Li4Am(BO3)2 (P42/mnm)
functional: HSE
computed direct gap E_g^dir: 0.53 eV

Sc6WO12 (R-3), +5.4% shear strain between [1-100] and [0001]
functional: HSE06+BSE
E_b (lowest direct exciton): 1.030 eV
spectral position of the lowest-energy bright exciton: 4.319 eV
589 nm refractive index with excitonic contributions included: 2.307

Zr6MnRu5 (Immm)
functional: r²SCAN
net spin moment: 0.00 Bohr magnetons per atom

TaRh (P4/nmm)
functional: HSE12s
computed electronic band gap: 0.00 eV
experimental value: TaRh (phase not stated): band gap = 0 eV (a metal, no gap)

CoNi3Si8 (Pm-3m), dilute Ba solute
functional: r²SCAN
remark: it replaces Si
enthalpy of dissolution per solute atom at saturation: 7.37 eV
volume change of the host lattice: 29.3 Å³ per solute atom

CuPdSbSe3 (P212121)
functional: r2SCAN shifted to the HSE06 gap
computed optical absorption onset relative to E_g: 0.23 eV
direct absorption edge (α = 10 μm⁻¹): 1.41 eV
direct-transition absorption coefficient α(589 nm): 51 per μm
theoretical maximum power conversion efficiency of a 0.5 μm thick solar cell from direct absorption: 27.0 %

a-Ge14As10Se76
functional: a learned potential
dens.: 4.063 g/cc
number density n: 31.499 atoms/nm³
MCN: 2.382

CuAu12Zn7 (R-3)
functional: r²SCAN
DOS at E_F with SOC: 0.25 per eV per atom